Ti<sub>3</sub>Co<sub>2</sub>Al<sub>3</sub> [No. 189] by r²SCAN => E<sub>hull</sub> 77 meV atom⁻¹, cohesion energy 4.73 eV/atom, total DOS at the Fermi energy 0.41 per eV per atom, unrenormalized Sommerfeld coefficient γ<sub>0</sub> 7.68 mJ/(mol K²), volumetric mass density 4.86 g/cm³
ScVB<sub>3</sub> [No. 63] by r²SCAN => E<sub>hull</sub> 102 meV atom⁻¹, cohesion energy 6.26 eV/atom, total DOS at the Fermi energy 0.38 per eV per atom, unrenormalized Sommerfeld coefficient γ<sub>0</sub> 4.45 mJ/(mol K²), volumetric mass density 4.46 g/cm³
Hf<sub>2</sub>WRu [No. 123] by PBEsol+DMFT => electronic specific heat coefficient C<sub>el</sub>/T 6.792 mJ/(mol K²)
Ca<sub>3</sub>MgSc<sub>3</sub>Se<sub>8</sub> [No. 166] by r²SCAN => E<sub>hull</sub> 49 meV atom⁻¹, cohesion energy 4.68 eV/atom, total DOS at the Fermi energy 0.25 per eV per atom, unrenormalized Sommerfeld coefficient γ<sub>0</sub> 9.0 mJ/(mol K²), volumetric mass density 4.21 g/cm³
Sc6Sn2CO [Fm-3m] by r²SCAN => E<sub>hull</sub> 17 meV atom⁻¹, cohesion energy 5.39 eV/atom, total DOS at the Fermi energy 0.51 per eV per atom, unrenormalized Sommerfeld coefficient γ<sub>0</sub> 11.9 mJ/(mol K²), volumetric mass density 4.95 g/cm³, energy of formation including the spin-orbit interaction -1.278 eV/atom
MgRuZn<sub>3</sub> [No. 10] by r²SCAN => E<sub>hull</sub> 117 meV atom⁻¹, cohesion energy 2.58 eV/atom, total DOS at the Fermi energy 0.41 per eV per atom, unrenormalized Sommerfeld coefficient γ<sub>0</sub> 4.85 mJ/(mol K²), volumetric mass density 7.35 g/cm³
Pr<sub>2</sub>Ir<sub>3</sub>Ge<sub>5</sub> [No. 72] by r²SCAN (remark: 4f levels left out) => E<sub>hull</sub> 0.0 meV atom⁻¹, total DOS at the Fermi energy 0.35 per eV per atom, unrenormalized Sommerfeld coefficient γ<sub>0</sub> 8.2 mJ/(mol K²), volumetric mass density 10.86 g/cm³, energy of formation including the spin-orbit interaction -0.800 eV/atom
Zr<sub>2</sub>SbP [No. 194] by r²SCAN => vibrational entropy S<sub>vib</sub> at T = 50 K 8.8 J/(mol K), vibrational entropy S<sub>vib</sub> at T = 100 K 35.6 J/(mol K), vibrational entropy S<sub>vib</sub> at T = 200 K 84.4 J/(mol K), vibrational entropy S<sub>vib</sub> at T = 298 K 119.2 J/(mol K), vibrational entropy S<sub>vib</sub> at T = 600 K 185.6 J/(mol K), vibrational entropy S<sub>vib</sub> at T = 1000 K 236.0 J/(mol K)
Ti<sub>3</sub>CoC [No. 63] by r²SCAN => E<sub>hull</sub> 86 meV atom⁻¹, cohesion energy 5.81 eV/atom, total DOS at the Fermi energy 0.62 per eV per atom, unrenormalized Sommerfeld coefficient γ<sub>0</sub> 7.30 mJ/(mol K²), volumetric mass density 5.45 g/cm³
Sr2YSbO6 [R-3] by r²SCAN => vibrational entropy S<sub>vib</sub> at T = 50 K 22 J/(mol K), vibrational entropy S<sub>vib</sub> at T = 100 K 71 J/(mol K), vibrational entropy S<sub>vib</sub> at T = 200 K 164 J/(mol K), vibrational entropy S<sub>vib</sub> at T = 298 K 238 J/(mol K), vibrational entropy S<sub>vib</sub> at T = 600 K 392 J/(mol K), vibrational entropy S<sub>vib</sub> at T = 1000 K 515 J/(mol K)
TiMnRh<sub>6</sub> [No. 123] by r²SCAN => E<sub>hull</sub> 4 meV atom⁻¹, cohesion energy 5.52 eV/atom, total DOS at the Fermi energy 0.86 per eV per atom, unrenormalized Sommerfeld coefficient γ<sub>0</sub> 16.16 mJ/(mol K²), volumetric mass density 10.78 g/cm³
Y<sub>4</sub>ScS<sub>7</sub> [No. 8] by r²SCAN => E<sub>hull</sub> 9 meV atom⁻¹, cohesion energy 5.79 eV/atom, total DOS at the Fermi energy 0.12 per eV per atom, unrenormalized Sommerfeld coefficient γ<sub>0</sub> 3.4 mJ/(mol K²), volumetric mass density 3.92 g/cm³